First-principles data

| Crystal | Space group | Method | Remark | Magnetic moment [μB per formula unit] |
|---|---|---|---|---|
| In4GeSiS4 | P-3m1, trigonal | HSE06 | - | 0.00 |
| intermetallic Mn2Ni2Ga | R-3m, rhombohedral | r2SCAN | - | 0.00 |
| Nd2Y | R-3m | r2SCAN | 4f moments left out | 0.00 |
| strontium niobium oxide Sr2Nb5O9 | P4/mmm, tetragonal | r²SCAN+rVV10 | - | 0.00 |
| Cd4FeOSe4 | I-4, tetragonal | HSE06 | another spin order may be lower | 4.0 |
| Y3NS | C2/m, monoclinic | PBEsol | - | 0.00 |
| intermetallic Ti5Al3 | Cmmm, orthorhombic | r2SCAN | - | 0.00 |
| iridium boride Ir4B | Cmcm, orthorhombic | r2SCAN | - | 0.00 |
| intermetallic CsCuAu4 | Cmmm, orthorhombic | r2SCAN | - | 0.00 |
| intermetallic LaPtAl2 | Cmcm, orthorhombic | r2SCAN | - | 0.00 |
| palladium tin arsenide Pd8Sn2As | P4/mmm, tetragonal | r2SCAN | - | 0.00 |
| YZr5GeN2Te | Pmmn, orthorhombic | r2SCAN | - | 0.00 |